DFT results

Calculations on CaSn2S5 (Pmmn) with r²SCAN+rVV10 yield an electrons per atom (filled shells, Sn 5s) of 1.2, a band centre from the valence band top (filled shells, Sn 5s) of -8.22 eV, an electrons per atom (filled shells, Sn 5p) of 2.0, an electrons per atom (filled shells, S 3p) of 4.8 and a band centre from the valence band top (filled shells, S 3p) of -1.92 eV.
Calculations on MgHg2Zn3S6 (P3m1) (at a pressure of 1 GPa) with HSE06 hybrid DFT yield a calculated band gap of 1.88 eV.